Calculated properties

When Ba3V2S8 (R-3m) is calculated with r2SCAN, the net magnetic moment is 0.00 μB/formula unit. We ran r2SCAN on MgPtSi (P-62m, No. 189) and found that its magnetic moment is 0.00 μB/formula unit. When ZrW3Zn (P4/nmm, No. 129) is calculated with r2SCAN, the total moment μ_tot is 0.00 μB per formula unit. We ran rev-vdW-DF2 on Ca3Y3Bi2Te4 (P-3m1, No. 164) and found that its magnetic moment per formula unit is 0.00 μB.